Computed values

[r2SCAN] BaIrAuGa2 in P4/mmm: V/N = 24 A^3/atom
[r2SCAN+rVV10] InBiS₂ in #11: mean Bi Bader volume = 26.9 Å³, mean In Bader volume = 26.1 Å³, mean S Bader volume = 28.6 Å³
[r2SCAN+rVV10] P-4m2 InGaAs2(100) [zincblende (110)] on Pn-3m Cu2O(110): minimum interfacial distance = 2.27 angstrom
[r2SCAN+rVV10] C₂₄H₁₆HgMn₂N₄S₆Sb₂ in #2: K/G = 2.22, speed of sound (longitudinal) = 3.12 km s⁻¹, transverse speed of sound = 1.65 km s⁻¹, mean sound velocity v_m = 1.85 km s⁻¹, Θ_D = 237 K, amorphous limit of the lattice thermal conductivity = 0.66 W m⁻¹ K⁻¹
[r2SCAN+U] Fe₃Ba₂HP₆O₂₂ in #2: ΔE_hull = 0.0 meV per atom, density = 3.74 g cm⁻³
[r2SCAN+U] CoCa₃O₆ in #5: ΔE_hull = 168 meV per atom, density = 3.64 g cm⁻³
[DD-RSH-CAM] Ca₃SSe₂ in #164: theoretical smallest direct gap = 4.543 eV
[r2SCAN+SOC] AlZnIr₂ (110) surface in #225, 6.3 Å thick: vacuum work function = 4.9 eV